Compound & Space group & Method & C_abs/V of a small sphere in water (400–700 nm) [μm²/μm³] & C_abs/V of a small sphere in water (700–1350 nm) [μm²/μm³] \\
\hline
orthorhombic Zr₄ON₃ & Cmmm & r2SCAN & 30 & 2.3 \\
Hf2Cu4ZnAl & P-3m1 & r2SCAN & 14 & 6.5 \\
tetragonal La₂NiPtC & P4/mmm & r2SCAN & 19 & 7.2 \\
V6Mo5Ni & Immm & r2SCAN & 10 & 2.8 \\
tetragonal Mg₅Ag & P4/mmm & r2SCAN & 5.5 & 1.5 \\
CaAgAu2Zn2 & P-3m1 & r2SCAN & 27 & 4.4 \\
Y2NbMnSi2 & P-4m2 & r2SCAN & 14 & 6.2 \\
hexagonal MgPd₆As₄ & P6̄m2 & r2SCAN & 19 & 5.6 \\
tetragonal SrNiC & P4/nmm & r2SCAN+rVV10 & 34 & 6.9 \\
tetragonal Nb₄CoSi & P4/mcc & r2SCAN & 10 & 3.6 \\
trigonal SrZrPt₂Zn₂ & P3̄m1 & r2SCAN & 20 & 4.6 \\
orthorhombic SrPd & Cmcm & r2SCAN & 24 & 6.9 \\
tetragonal Hf₄CoP & P4/mcc & r2SCAN & 15 & 5.0 \\
rhombohedral Mg₂Zr₂Pd₃ & R3m & r2SCAN & 20 & 6.6 \\
NbTe3 & P21/m & r2SCAN+rVV10 & 8.9 & 5.9 \\
Ag3Zn4Ga & P4/mmm & r2SCAN & 7.9 & 1.6 \\